Calculated properties

* Cd3MnS3Se (Amm2), (001) plane strained biaxially by +2%, remaining dimensions unchanged: PBEsol+DMFT largest lasting moment of a d shell in the paramagnet 4.811 μB, largest instantaneous moment of a d shell 4.830 μB
* Ba3Sb2S7 (C2/c), N_S, 8f site at (0.05, 0.25, 0.18): r²SCAN+rVV10 with HSE06 band edges zero phonon line (hole capture at charge -1) 1.86 eV, relaxation energy (hole capture at charge -1) 0.66 eV, emission peak if radiative (hole capture at charge -1) 1.20 eV, emission width at 300 K (hole capture at charge -1) 0.46 eV
* RuRhPd (P4/nmm): r2SCAN formation energy 0.0 eV/atom
* LaPt4CuGa2 (R-3m), (11-20)-oriented surface, 6.4 Å thick: rev-vdW-DF2 (remark: doubtful: it includes the strain energy of another functional's geometry) surface energy 1.5 J/m2
* amorphous C16Si84 (density 2.512 g/cm³): r²SCAN+rVV10 (remark: a learned potential made the glass) pressure -0.3 GPa
* AgGaP2S6 (Pbca): HSE06 calculated least direct gap 3.33 eV, calculated band gap with spin-orbit coupling 3.32 eV
* LaZrSbO6 (P312): r²SCAN, of the electrons alone, at long wavelengths birefringence 0.136, refractive index 1.971
* AuBe5-type ZrNi5 (F-43m): r2SCAN site moments (Zr) -0.11 μB
* AcS (Fm-3m), (100) surface: r2SCAN work function 1.7 eV
* Heusler Co2ZnGe: r2SCAN formation energy 0.0 eV/atom
* LiBaGe2 (Pnma): r2SCAN electron phonon coupling lambda 0.22, three lowest branches share of lambda 8 %, superconducting temperature 0.00 K, superconducting temperature anisotropic 0.00 K, Sommerfeld coefficient with phonon enhancement 2.3 mJ/(K² mol of formula units), states of both spins at Fermi level 0.20 per eV per atom
* Fe2BC (Amm2): HSE06 calculated band gap 0.0 eV